DFT results

PBEsol run on CaSnS2 in Imma finished: volume of the unit cell = 747.4 Å³, number of atoms in the cell = 32
LDA run on Ca2BiVO6 in I4/m finished: volume of the unit cell = 252.3 Å³, number of atoms in the cell = 20
r2SCAN run on La4Cu in I4/m finished: unit cell volume (Z = 2) = 327.0 Å³
HSE06 run on ScBN2 in R-3m finished: volume of the unit cell (hexagonal axes, Z = 3) = 140.6 Å³
r2SCAN run on K2CdOsO6 in Fm-3m finished: volume of the unit cell (Z = 4) = 555.6 Å³
r2SCAN+U run on SrYMnFeO6 in Pc finished: unit cell volume (20 atoms) = 224.2 Å³
r2SCAN run on Ca6PtZn5 in Cmmm finished: unit cell volume (24 atoms) = 566.4 Å³, volume per atom = 23.60 Å³
HSE06 run on SiGe2 in Imm2 finished: volume of the conventional unit cell (Z = 4) = 262.6 Å³
r2SCAN run on BaO2 in C2/m (remark: doubtful: two programs disagree under PBEsol) finished: unit-cell volume (6 atoms) = 99.52 Å³
r2SCAN run on D019 LaAl3 finished: volume of the unit cell = 179.9 Å³, number of formula units Z = 2
rev-vdW-DF2 run on CrCl2 in Pnnm finished: cell volume V = 131.8 Å³, number of atoms in the cell = 6
PBEsol run on SrLaAlO4 in I4mm finished: volume of the unit cell (Z = 2) = 175.1 Å³
CHGNet 0.3.0 (machine-learned potential) run on VMnN in I4_1md finished: volume of the unit cell = 124.1 Å³, number of formula units Z = 4, volume per atom = 10.35 Å³
LDA run on Cs5AgTe3 in P-62m finished: conventional cell volume (Z = 1) = 411.0 Å³
r2SCAN run on WNb2 in P-1 finished: unit-cell volume = 102.9 Å³, number of atoms in the cell = 6
PBE run on ScAlN2 in P-6m2 finished: unit cell volume = 47.53 Å³, number of formula units Z = 1